Au₂PdTe₆ in #162 by r2SCAN+rVV10 => zz component of the Pd electric-field-gradient tensor in its principal axis system 1.40 ×10²¹ V/m², Pd-site field-gradient asymmetry parameter 0.00, Pd quadrupolar coupling constant C_Q (absolute value) 22.4 MHz, highest-frequency Pd NQR line 6.72 MHz, zz component of the Te electric-field-gradient tensor in its principal axis system -10.4 ×10²¹ V/m², Te-site field-gradient asymmetry parameter 0.91
GaInO₈Sb₂ in #2 by DFT (PBEsol) => polycrystalline P-wave velocity 6.713 km s⁻¹, polycrystalline shear wave velocity 3.640 km s⁻¹, Debye temperature from elastic constants 533.9 K
V2FeCo3 in C2 by DFT (PBEsol) => net magnetic moment μ 0.55 Bohr magnetons per atom
Ta2Ru5ZnB2 in P4/mbm by r2SCAN meta-GGA => Ta 5d projected DOS at the Fermi level (states/eV per Ta atom) 0.48, Ru 4d projected DOS at the Fermi level (states/eV per Ru atom) 0.60, Zn 3d projected DOS at the Fermi level (states/eV per Zn atom) 0.049, B 2p projected DOS at the Fermi level (states/eV per B atom) 0.078
Al₂Pd₈Sn in #71 by r2SCAN meta-GGA => imaginary part of the interband dielectric function at 0.5 eV 54, imaginary part of the interband dielectric function at 0.75 eV 37, imaginary part of the interband dielectric function at 1 eV 34, imaginary part of the interband dielectric function at 1.25 eV 32, imaginary part of the interband dielectric function at 1.5 eV 26, imaginary part of the interband dielectric function at 2 eV 21
As₃Au₃Ba in #223 by r2SCAN+rVV10 => shortest Au–As distance 2.50 angstrom, shortest Ba–Au distance 3.96 angstrom
Sc4CoNi in C2/c by r2SCAN meta-GGA => DOS at the Fermi level 0.76 per eV per atom
Ag2BiSbSe4 in Imma, Bi on Ag's site, site 4a at 0 0 0, in the growth that favours it most by r2SCAN with HSE06 band edges (remark: further charges may be stable) => defect formation energy of the +2 charge state for E_F at the valence band edge 0.11 eV, defect formation energy of the +1 charge state for E_F at the valence band edge 0.76 eV, defect formation energy of the 0 charge state for E_F at the valence band edge 1.42 eV
GaIn₂Mg₈ in #12 by r2SCAN meta-GGA => single-crystal elastic constant C11 74.4 GPa, single-crystal elastic constant C12 29.8 GPa, single-crystal elastic constant C13 31.7 GPa, single-crystal elastic constant C22 74.7 GPa, single-crystal elastic constant C23 30.4 GPa, single-crystal elastic constant C33 69.5 GPa
Ti2Rh2SbAs in Pm by r2SCAN meta-GGA => G-modulus 61.1 GPa, Young's modulus 163 GPa, transverse contraction ratio 0.33, density 7.72 g/cm3, bulk modulus 161 GPa, universal anisotropy 0.16
Ho₂K₃PrTe₆ in #12 by r2SCAN+rVV10 shifted to the HSE06 gap => n(0) 2.50, clamped-ion dielectric permittivity ε(∞) 6.24, real refractive index (589 nm) 2.80, optical anisotropy Δn in the long-wavelength limit 0.179, birefringence at a wavelength of 589 nm 0.326, direct absorption edge (α = 1 μm⁻¹) 2.79 eV
As₂Mn₃SiTi₃ in #189 by r2SCAN meta-GGA (remark: metallic, and in good metals electrons carry most of the heat) => Pugh ratio (K/G) 1.57, longitudinal sound velocity 6.13 km s⁻¹, v_t 3.60 km s⁻¹, Debye velocity 3.99 km s⁻¹, Debye temperature 485 K, lower limit of lattice thermal conductivity 1.2 W m-1 K-1
As₃In₄P in #6 by GFN1-xTB (tight binding) (remark: without LO-TO splitting) => maximum zone-center phonon frequency (no LO-TO splitting) 326 cm^-1
CFe₆NZn₂ in #12 by r2SCAN meta-GGA => DOS at the Fermi level 0.51 per eV per atom
FeHP2O7 in P21/c by r2SCAN+U => ∂E_g/∂p 8.5 meV/GPa, calculated band gap volume deformation potential -0.25 eV, calculated logarithmic volume derivative of the minimum direct bandgap -0.49 eV, log-log slope of magnetic moment versus volume 0.01, bulk modulus 29.6 GPa
BaSiZn in #47 by r2SCAN meta-GGA => average Bader volume per Ba atom 28.7 Å3, average Bader volume per Zn atom 23.2 Å3, average Bader volume per Si atom 28.4 Å3
AuLaPdSn in #186 by r2SCAN meta-GGA => L* value 70, CIELAB red-green coordinate a* 3, CIELAB yellow-blue coordinate b* 5, CIELAB chroma 6
Sr5Ni2Zn5 in C2/m by r2SCAN meta-GGA => L* value 81, CIELAB red-green coordinate a* 0.00, CIELAB yellow-blue coordinate b* 1, CIELAB chroma 1
P6/mmm ThIr5(10-10) on Fm-3m Au(111) by r2SCAN+rVV10 => ideal work of separation 3.16 J/m^2, shortest distance across the interface 2.72 angstrom, V_CPD -1.62 eV
Fe₃Sc₂Si₅ in #128, neutral vacant silicon site (VSi), 8g position, fractional coordinates 0.18, 0.68, 0.25, Si-rich chemical potential by r2SCAN meta-GGA => defect formation enthalpy ΔH_f 1.89 eV
F₆PdZn in #148, sulfur incorporated on the fluorine sublattice (SF) by HSE06 hybrid DFT => (+/2+) defect level above the top of the valence band 1.03 eV, (+/2+) defect level below the bottom of the conduction band 2.83 eV, (0/+) defect level above the top of the valence band 1.68 eV, donor ionization energy (0/+) 2.18 eV
Li₂MgSiTe₄ in #82, gap: HSE06, wavelength: 248, thickness: 500 by an independent-particle absorption spectrum (r2SCAN, shifted to HSE06's gap) => calculated optical absorption edge minus bandgap 0.33 eV, real refractive index (248 nm) 2.82, birefringence at a wavelength of 248 nm 0.080
LaSnY₂ in #63 by r2SCAN meta-GGA (remark: metallic, and in good metals electrons carry most of the heat) => Pugh ratio (K/G) 1.89, longitudinal sound velocity 3.88 km s⁻¹, v_t 2.16 km s⁻¹, Debye velocity 2.41 km s⁻¹, Debye temperature 224 K, lower limit of lattice thermal conductivity 0.45 W m-1 K-1
La3CuGeS7 in P63, N on S's site, site 6c at 0.11 0.59 0.73 by r2SCAN with HSE06 band edges (remark: further charges may be stable) => ZPL position for electron capture by a center of charge 0 2.09 eV, reorganization energy for electron capture by the q = 0 defect 0.36 eV, mean energy of the phonons coupled to electron capture by a center of charge 0 23 meV, lower bound on the electron–phonon coupling strength (Huang–Rhys S) for electron capture at defect charge 0 15.6, classical barrier for nonradiative electron capture in the 0 charge state 2.06 eV, peak emission energy E_em for electron capture at charge 0 (if radiative) 1.73 eV